PdBi3 (space group Pnma, no. 62) | PBEsol with the coupling to phonons | Sommerfeld coefficient γ 8.96 mJ/(mol K²)
Ba2Fe3CdAs4 (space group P4/nmm, no. 129) | PBEsol with the coupling to phonons | Sommerfeld coefficient γ 10.00 mJ/(mol K²)